We ran r2SCAN+rVV10 on Na3YNp2Se6 in C2/m and found that its energy above hull is 1 meV/atom, its cohesive energy is 4.63 eV/atom, its density is 5.85 g/cm³ and its formation energy with spin-orbit coupling is -1.756 eV/atom. We ran r2SCAN+U on FeScO3 in P63cm and found that its energy above hull is 23 meV/atom and its density is 4.44 g/cm³. We ran r2SCAN+rVV10 on IrTlCs2Cl6 in Fm-3m and found that its energy above hull is 0.0 meV/atom, its cohesive energy is 3.48 eV/atom, its density is 4.88 g/cm³ and its formation energy with spin-orbit coupling is -1.528 eV/atom. We ran r2SCAN+rVV10 on VNaCs2Se4 in P2_1/m and found that its energy above hull is 0.0 meV/atom, its cohesive energy is 3.56 eV/atom and its density is 4.07 g/cm³. We ran r2SCAN meta-GGA on CuPO3 in R-3 and found that its energy above hull is 73 meV/atom, its cohesive energy is 4.86 eV/atom and its density is 3.08 g/cm³. We ran r2SCAN+rVV10 on BiThNSe2 in P4/nmm and found that its energy above hull is 13 meV/atom, its cohesive energy is 5.14 eV/atom, its density is 8.22 g/cm³ and its formation energy with spin-orbit coupling is -1.279 eV/atom. Experiment gives ZnSe (F-43m) a density of 5.27 g/cm³ (300 K). Experiment gives ZnSe (zincblende, F-43m) a cohesive energy of 2.7 eV per atom. When ZnSe in P63mc is calculated with r2SCAN meta-GGA, the energy above hull is 0.0 meV/atom, the cohesive energy is 2.85 eV/atom and the density is 5.27 g/cm³. We ran r2SCAN meta-GGA on SnCuLaSe3 in Pnma and found that its energy above hull is 58 meV/atom, its cohesive energy is 4.25 eV/atom, its density is 6.15 g/cm³ and its formation energy with spin-orbit coupling is -1.136 eV/atom. We ran r2SCAN meta-GGA on AuSrLiS2 in P2/c and found that its energy above hull is 37 meV/atom, its cohesive energy is 3.99 eV/atom, its density is 5.19 g/cm³ and its formation energy with spin-orbit coupling is -1.440 eV/atom. We ran r2SCAN meta-GGA on Ga5Bi3O12 in Ia-3d and found that its energy above hull is 25 meV/atom, its cohesive energy is 4.54 eV/atom, its density is 7.88 g/cm³ and its formation energy with spin-orbit coupling is -1.701 eV/atom. When Rb2ReBr5F in I4mm is calculated with r2SCAN+rVV10, the energy above hull is 36 meV/atom, the cohesive energy is 3.45 eV/atom, the density is 4.72 g/cm³ and the formation energy with spin-orbit coupling is -1.442 eV/atom. When Rb3AsBr6 in P2_1/c is calculated with r2SCAN+rVV10, the energy above hull is 43 meV/atom, the cohesive energy is 2.82 eV/atom and the density is 3.73 g/cm³.